DFT-PBEsol predicts that Cu2 Hf1 Si2 (space group I4/mmm) has a minimum optical phonon frequency ω$_{min}$ at the Γ point (imaginary modes negative) of 137.1 cm^-1, an ab-plane electron-phonon resistivity at 300 K of 23.16 μΩ cm, a c-axis electron-phonon resistivity at 300 K of 31.51 μΩ cm, a λ of 0.297 and an electron mean free path at 300 K of 10.81 nm.

GFN1-xTB (tight binding) gives AlP3 (space group R-3m) a minimum optical phonon frequency ω$_{min}$ at the Γ point (imaginary modes negative) of 136.8 cm^-1.

DFT-PBEsol gives Ba2 S2 Te2 Zr1 (space group I4/mmm) a minimum optical phonon frequency ω$_{min}$ at the Γ point (imaginary modes negative) of 49.56 cm^-1.

MACE-MPA-0 (machine-learned potential) gives Al2 Cu4 Zn1 Zr1 (space group P4/mmm) a minimum optical phonon frequency ω$_{min}$ at the Γ point (imaginary modes negative) of 65.22 cm^-1.

DFT-r2SCAN predicts that Hg3STe2 (space group Imm2) has a minimum optical phonon frequency ω$_{min}$ at the Γ point (imaginary modes negative) of 18.12 cm^-1.

DFT-r2SCAN gives NiCuAg3 (space group Cm) (at 4 GPa) a minimum optical phonon frequency ω$_{min}$ at the Γ point (imaginary modes negative) of 106.7 cm^-1.

DFT-PBEsol predicts that Al5 Ga1 Ni6 (space group Cmmm) has a minimum optical phonon frequency ω$_{min}$ at the Γ point (imaginary modes negative) of 78.98 cm^-1.

PET-OMAD-S (machine-learned potential) predicts that Cu2Ga3 (space group P-3m1) has a minimum optical phonon frequency ω$_{min}$ at the Γ point (imaginary modes negative) of 75.12 cm^-1.

PET-OMAD-S (machine-learned potential) predicts that La2SSe2 (space group Immm) has a minimum optical phonon frequency ω$_{min}$ at the Γ point (imaginary modes negative) of 53.43 cm^-1.

MEAM (force field) gives δ-Al3Ni2 (space group P-3m1) (-1% uniaxial strain along [11-20]) a minimum optical phonon frequency ω$_{min}$ at the Γ point (imaginary modes negative) of 202.4 cm^-1.

DFT-PBEsol gives paramontroseite VO$_2$ (shear strain of +5.4% between the [001] and [100] directions) a minimum optical phonon frequency ω$_{min}$ at the Γ point (imaginary modes negative) of 60.84 cm^-1.

CHGNet 0.3.0+D3(BJ) (machine-learned potential) predicts that Sc3VO4Br4 (space group Fmm2) has a minimum optical phonon frequency ω$_{min}$ at the Γ point (imaginary modes negative) of 33.17 cm^-1.

BEEF-vdW gives La1 N2 O1 Ta1 (space group P4mm) a minimum optical phonon frequency ω$_{min}$ at the Γ point (imaginary modes negative) of 65.07 cm^-1.

DFT-PBEsol predicts that C4 Si3 Ti1 (space group R3m) has a minimum optical phonon frequency ω$_{min}$ at the Γ point (imaginary modes negative) of 107.2 cm^-1.

PET-OMat-S (machine-learned potential) predicts that V4Mo2N3 (space group C2) has a minimum optical phonon frequency ω$_{min}$ at the Γ point (imaginary modes negative) of 162.3 cm^-1.

HISS+SOC gives Cs2 F4 Sr1 (space group I4/mmm) (-0.5% (001) biaxial strain) a minimum optical phonon frequency ω$_{min}$ at the Γ point (imaginary modes negative) of 24.50 cm^-1.

SevenNet-0 (machine-learned potential) predicts that Hf3 Se1 (space group Cmcm) (remark: doubtful: it relaxed to a cell whose proportions differ from the given one's by over 8%) has a minimum optical phonon frequency ω$_{min}$ at the Γ point (imaginary modes negative) of 47.79 cm^-1.

PET-OMat-S (machine-learned potential) gives Cu1 Pd1 Rh1 Ti1 (space group Pmmm) a minimum optical phonon frequency ω$_{min}$ at the Γ point (imaginary modes negative) of 130.2 cm^-1.

GAM gives Au1 In1 Zr1 (space group F-43m) a minimum optical phonon frequency ω$_{min}$ at the Γ point (imaginary modes negative) of 138.3 cm^-1.

HSE06+D3(BJ) predicts that Al4 S4 Se1 Te1 (space group Cm) (-3% (100) biaxial strain) has a minimum optical phonon frequency ω$_{min}$ at the Γ point (imaginary modes negative) of 55.58 cm^-1.

DFT-PBEsol predicts that As1 Ca2 N1 Sr1 (space group P4/mmm) has a minimum optical phonon frequency ω$_{min}$ at the Γ point (imaginary modes negative) of 14.98 cm^-1.

DFT-PBEsol gives Pb3SnS4 (space group P4/mmm) a minimum optical phonon frequency ω$_{min}$ at the Γ point (imaginary modes negative) of -56.54 cm^-1.

HSE03 predicts that L12 TiRh$_3$ has a minimum optical phonon frequency ω$_{min}$ at the Γ point (imaginary modes negative) of 171.7 cm^-1.

DFT-r2SCAN predicts that hexagonal GaN (+2% (11-20) biaxial strain) has a minimum optical phonon frequency ω$_{min}$ at the Γ point (imaginary modes negative) of 141.4 cm^-1, an average electronic part of the relative permittivity of 5.584, a lattice thermal conductivity at 300 K, averaged over x, y and z of 179.7 W m⁻¹ K⁻¹, a κ$_{ph}$(300 K) perpendicular to the c axis of 183.7 W m⁻¹ K⁻¹, a c-axis κ$_{lat}$ at 300 K of 171.8 W m⁻¹ K⁻¹ and a Tr(κ$_L$)/3 at 300 K with zero isotopic mass variance of 239.3 W m⁻¹ K⁻¹. In the lab, GaN (P63mc) shows a thermal conductivity of 2 W/(cm K), or 200 W/(m K) (single crystal, 1e+18 carriers per cm³, in the basal plane, 298 K, n-type, laser flash) and a thermal conductivity of 2 W/(cm K) (single crystal, 1e+18 carriers per cm³, along c, 298 K, n-type, laser flash). In the lab, unstrained GaN (wurtzite, P63mc) shows an electronic permittivity of 5.2 (averaged over three Cartesian directions) and a thermal conductivity of 2.25 W/(cm K) (300 K).

PET-OMAD-S (machine-learned potential) gives As3 Ga5 In2 N4 (space group Cm) a minimum optical phonon frequency ω$_{min}$ at the Γ point (imaginary modes negative) of 57.29 cm^-1.

DFT-HSE06 predicts that CsKAsF6 (space group P3m1) has a minimum optical phonon frequency ω$_{min}$ at the Γ point (imaginary modes negative) of 40.37 cm^-1.

rVV10 predicts that Hf1 S3 Se1 Sn1 (space group Pm) has a minimum optical phonon frequency ω$_{min}$ at the Γ point (imaginary modes negative) of 37.55 cm^-1.

PET-OMat-S (machine-learned potential) gives Ba1 Co2 Ga5 (space group Immm) a minimum optical phonon frequency ω$_{min}$ at the Γ point (imaginary modes negative) of -27.44 cm^-1.

DFT-HSE06 gives Ta1 W5 (space group Cmmm) (uniaxial [001] strain of -2.4%) a minimum optical phonon frequency ω$_{min}$ at the Γ point (imaginary modes negative) of 152.4 cm^-1.

DFT-HSE06 gives Ta8NiSi3 (space group P422) a minimum optical phonon frequency ω$_{min}$ at the Γ point (imaginary modes negative) of 104.6 cm^-1.

MACE-MPA-0 (machine-learned potential) gives Pd2InAl (space group P4/mmm) a minimum optical phonon frequency ω$_{min}$ at the Γ point (imaginary modes negative) of 74.67 cm^-1.

DFT-PBEsol predicts that Zn2SeTe (space group P-4m2) has a minimum optical phonon frequency ω$_{min}$ at the Γ point (imaginary modes negative) of 56.87 cm^-1.